First-principles data

Within HSE06, a N interstitial defect in a-ZrSiO₄ (mean across sites) (remark: this method failed its lab check; a learned potential made the glass) is found to have a transition level above valence band (-2/-3) of 3.11 eV, a transition level below conduction band (-2/-3) of 2.46 eV, a transition level above valence band (+1/-1) of 2.68 eV, a transition level below conduction band (+1/-1) of 2.89 eV, a transition level above valence band (-1/-3) of 3.54 eV and a transition level below conduction band (-1/-3) of 2.03 eV.
AuBiSb [P2₁3, No. 198] was studied in r²SCAN+rVV10, where its reflectance (450 nm) equals 66 %, its reflectance (550 nm) equals 64 %, its reflectance (633 nm) equals 67 % and its reflectance (650 nm) equals 68 %.
Within r2SCAN, Ca₂Bi₂O₅ [P1̄, No. 2] is found to have a hole mass (at 19° from the normal to the ac plane) of 3.7 m_e, a hole mass (at 41° from the normal to the bc plane) of 5.3 m_e and a hole mass (at 25° from c) of 16 m_e.
A Mg vacancy in zincblende MgS was studied in r²SCAN with HSE06 band edges, where its zero phonon line (electron capture at charge -1) equals 1.87 eV, its relaxation energy (electron capture at charge -1) equals 0.67 eV, its mean phonon energy (electron capture at charge -1) equals 37 meV, its lower bound on the Huang Rhys factor (electron capture at charge -1) equals 17.9, its classical barrier to nonradiative capture (electron capture at charge -1) equals 0.53 eV and its emission peak if radiative (electron capture at charge -1) equals 1.19 eV.
AgMg(110) on Ta2C(01−12) (anti-CdI2 structure) was studied in r²SCAN+rVV10, where its work of separation equals 2.55 J/m², its work of adhesion (at most twice the metal's surface energy) equals 2.18 J/m², its contact angle equals 0 degrees and its spacing equals 1.97 Å.
Zr₅C₄O [Immm, No. 71] was studied in r2SCAN, where its field gradient Vzz (O) equals 0.55 ×10²¹ V/m², its field gradient's asymmetry (O) equals 0.65, its quadrupole coupling size (O) equals 0.339 MHz and its highest NQR line (O) equals 0.095 MHz.
A Li-for-Zn substitution in orthorhombic ZnGeN₂ was studied in r²SCAN with HSE06 band edges (remark: further charges may be stable), where its unpaired electrons (charge 0) equals 1 and its unpaired electrons (charge -1) equals 0.00.
Within r²SCAN+rVV10, ReF₅ [C2/c, No. 15] is found to have an electron mass (along a) of 9.8 m_e and an electron mass (along b) of 15 m_e.
A15 V3Pd [Pm-3n] (+2.25% shear strain between [001] and [110]) was studied in PBEsol, where its computed band gap equals 0.0 eV. As measured, unstrained V3Pd (A15, Pm-3n) has a band gap of 0 eV (a metal, no gap).
Within r2SCAN, Ho₃TaO₇ [C222₁, No. 20] is found to have a distance to the next valence band of 0.06 eV.
Within r²SCAN+U, LaUTiO₆ [P3̄1c, No. 163] is found to have a quadrupole coupling size (Ti) of 6.29 MHz, a highest NQR line (Ti) of 1.35 MHz, a field gradient Vzz (O) of 1.69 ×10²¹ V/m², a field gradient's asymmetry (O) of 0.76, a quadrupole coupling size (O) of 1.04 MHz and a highest NQR line (O) of 0.288 MHz.
Within r²SCAN+U, CdZnNi2F8 [Cmmm] is found to have an energy above hull of 30 meV/atom and a density of 5.06 g/cm³.
Within r2SCAN, Zn₂InGa₃O₈ [R3̄m, No. 166] is found to have a density of 6.339 g/cm³, a mean distance to the nearest neighbour of 1.999 Å, a lattice constant a of 5.946 Å, a lattice constant c of 14.96 Å and a mean distance from the Ga site to its 6 nearest neighbours of 2.005 Å.
Within r²SCAN-L, GeNb₂SiSb₂ [P4̄m2, No. 115] is found to have a computed band gap of 0.0 eV.
SrLa2In3 [P4/mmm] was studied in r2SCAN, where its shear modulus equals 20.3 GPa, its Young's modulus equals 52.6 GPa, its Poisson ratio equals 0.29, its density equals 6.17 g/cm³, its hydrostatic bulk modulus equals 42.3 GPa and its universal anisotropy index equals 2.3.
Within HSE06, Al₂Se₂S [P1, No. 1] is found to have a formation energy of -1.0 eV/atom.